| crystal | symmetry | case | theory | ⁵⁷Fe isomer shift [mm/s] |
|---|---|---|---|---|
| IrPtFeTe₅ | P3m1, no. 156 | element: Fe | r2SCAN, calibrated | 0.33 |